Simulation summary

baddeleyite-type tantalum oxynitride, Ta_i; r2SCAN with HSE06 band edges (remark: further charges may be stable); zero phonon line (hole capture at charge +3) 1.56 eV; relaxation energy (hole capture at charge +3) 0.44 eV; mean phonon energy (hole capture at charge +3) 67 meV; lower bound on the Huang Rhys factor (hole capture at charge +3) 6.5; classical barrier to nonradiative capture (hole capture at charge +3) 0.72 eV; emission peak if radiative (hole capture at charge +3) 1.12 eV